Simulation summary

* BaAuP in P63/mmc: PBEsol volume 25 Å³/atom